Simulation summary

1. BiRhSe (P213), interstitial H: HSE06 ε(+1/0) − Ev 0.68 eV, donor ionization energy (+1/0) 0.02 eV
2. CsErCdTe3 (Cmcm), F on Te's site, site 8f at 0 0.38 0.54: r²SCAN+rVV10 with HSE06 band edges (remark: further charges may be stable; 4f levels left out) ε(+1/−1) − Ev 1.25 eV, Ec − ε(+1/−1) 0.95 eV
3. HfTi3O8 (P-1), Sm atom occupying a Hf lattice site (Sm_Hf): r²SCAN with HSE06 band edges (remark: 4f levels left out) acceptor ionization energy (0/−1) 0.99 eV, Ec − ε(0/−1) 3.07 eV
4. alpha-strontium cyanamide, H interstitial (H_i): HSE06 ε(+1/−1) − Ev 2.83 eV, Ec − ε(+1/−1) 2.01 eV
5. zinc oxide, defect pair of a S atom occupying an O lattice site and a Sn atom occupying a Zn lattice site (S_O–Sn_Zn): HSE06 ε(+2/0) − Ev 2.52 eV, Ec − ε(+2/0) 0.02 eV
6. C7H6Cl2N4 (P2_1/c), Se atom occupying a Cl lattice site (Se_Cl), Wyckoff position 4e at (0.39, 0.1, 0.78): HSE06 ε(+1/0) − Ev 0.71 eV, donor ionization energy (+1/0) 2.94 eV, acceptor ionization energy (0/−1) 2.46 eV, Ec − ε(0/−1) 1.19 eV
7. m-hafnium oxide, defect pair of a Ba atom occupying a Hf lattice site and a F atom occupying an O lattice site (Ba_Hf–F_O): r2SCAN (remark: the host may rearrange around Ba_Hf–F_O(+2); a lower state of Ba_Hf–F_O(+2) may be missing; the host may rearrange around Ba_Hf–F_O(+1)) ε(+2/+1) − Ev -0.10 eV
8. YBiSe3 (P2_1/m), Sn atom occupying a Bi lattice site (Sn_Bi): r²SCAN+rVV10 with HSE06 band edges acceptor ionization energy (0/−1) 0.91 eV, Ec − ε(0/−1) 1.00 eV
9. calcium magnesium metasilicate (C2/c), N atom occupying an O lattice site (N_O), Wyckoff site 8f, x = 0.15, y = 0.49, z = 0.43: DD-RSH-CAM ε(+1/0) − Ev 3.23 eV, donor ionization energy (+1/0) 5.82 eV, acceptor ionization energy (0/−1) 4.85 eV, Ec − ε(0/−1) 4.19 eV
10. amorphous LaAlO3, Sn on Al's site, mean over sites: r2SCAN (remark: the same calculation in HSE06 failed its lab check; a learned potential made the glass) ε(+1/0) − Ev 2.54 eV, acceptor ionization energy (0/−1) 1.79 eV, ε(+1/−1) − Ev 2.17 eV
11. tetragonal zirconia, Co interstitial (Co_i): DD-RSH-CAM (remark: further charges may be stable) ε(+2/+1) − Ev 4.80 eV, Ec − ε(+2/+1) 1.85 eV
12. α-alumina (R-3c), Ga atom occupying an Al lattice site (Ga_Al): HSE06 ε(+1/0) − Ev 0.16 eV, donor ionization energy (+1/0) 7.94 eV
13. BaZnSnS4 (Fdd2), F atom occupying a S lattice site (F_S), at (0.13, 0.46, 0.88) on the 16b Wyckoff position: HSE06 ε(+1/−1) − Ev 2.16 eV, Ec − ε(+1/−1) 1.26 eV
14. Zn3Mo2O9 (P2_1/m), O monovacancy (V_O), Wyckoff position 2e at (0.34, 0.25, 0.74): DD-RSH-CAM (remark: further charges may be stable) ε(+2/0) − Ev 3.96 eV, Ec − ε(+2/0) 2.57 eV, acceptor ionization energy (0/−1) 5.13 eV, Ec − ε(0/−1) 1.40 eV
15. high-temperature La2WO6, Ni atom occupying a W lattice site (Ni_W): DD-RSH-CAM ε(+2/+1) − Ev 0.51 eV, Ec − ε(+2/+1) 5.10 eV, ε(−1/−4) − Ev 3.07 eV, Ec − ε(−1/−4) 2.54 eV
16. Sr2SnS4 (Ama2), N on S's site, site 4b at 0.25 0.07 0.81: HSE06 acceptor ionization energy (0/−1) 1.52 eV, Ec − ε(0/−1) 2.09 eV
17. LaPS (Pnma), As on S's site, site 4c at 0.01 0.25 0.31: r²SCAN with HSE06 band edges ε(+1/0) − Ev 0.22 eV, donor ionization energy (+1/0) 0.52 eV, acceptor ionization energy (0/−1) 0.28 eV, Ec − ε(0/−1) 0.46 eV
18. ZnInAsTe (R3m), Sn atom occupying an In lattice site (Sn_In): DD-RSH-CAM ε(+1/0) − Ev 1.21 eV, donor ionization energy (+1/0) 0.00 eV
19. Mg2Cd2Te3Se (C2), Te-on-Se antisite defect (Te_Se): DD-RSH-CAM (remark: further charges may be stable) ε(+2/0) − Ev 0.07 eV, Ec − ε(+2/0) 2.81 eV
20. MgZn3Se4 (P-43m), Zn monovacancy (V_Zn): r²SCAN with HSE06 band edges ε(−1/−2) − Ev 1.26 eV, Ec − ε(−1/−2) 1.37 eV
21. 1T-tin diselenide, native Sn interstitial (Sn_i): HSE06 (remark: further charges may be stable) ε(+4/+2) − Ev 0.57 eV, Ec − ε(+4/+2) 0.73 eV, ε(+2/+1) − Ev 1.22 eV, Ec − ε(+2/+1) 0.08 eV, ε(+1/0) − Ev 1.28 eV, donor ionization energy (+1/0) 0.02 eV
22. Pr5Si2O8(SeO3)3F (P-1), Pr monovacancy (V_Pr), 2i site at (0.35, 0.47, 0.26): DD-RSH-CAM (remark: 4f levels left out) ε(−1/−3) − Ev 3.15 eV, Ec − ε(−1/−3) 4.02 eV
23. Ho2Si4CN6 (P2_1/c), H interstitial (H_i): r²SCAN with HSE06 band edges (remark: 4f levels left out) ε(+1/−1) − Ev 2.71 eV, Ec − ε(+1/−1) 1.71 eV
24. barium metatantalate (P-31m), Fe atom occupying a Ta lattice site (Fe_Ta): HSE06 ε(+1/0) − Ev 0.55 eV, donor ionization energy (+1/0) 5.38 eV, acceptor ionization energy (0/−1) 1.77 eV, Ec − ε(0/−1) 4.16 eV, ε(−1/−2) − Ev 2.23 eV, Ec − ε(−1/−2) 3.70 eV